1. MgBe3Ge4S8Cl8 (#9), temperature: 300: r2SCAN meta-GGA proportion of heat-carrying phonon scattering due to four-phonon interactions in an r2SCAN BTE calculation at 300 K 17.0 %, phonon MFP at 50% of cumulative κL at 300 K from the Boltzmann transport equation with r2SCAN 20.6 nm
2. Sr6La2Al4O15 (#9), temperature: 300: r2SCAN meta-GGA proportion of heat-carrying phonon scattering due to four-phonon interactions in an r2SCAN BTE calculation at 300 K 15.5 %, phonon MFP at 50% of cumulative κL at 300 K from the Boltzmann transport equation with r2SCAN 8.4 nm